Task: estimate the strained cells' levels (r2SCAN, without spin-orbit coupling) result for Cu2 Hg1 S3 Si1 Te1 in Cm.
Answer: electrons' deformation potential 4.4 eV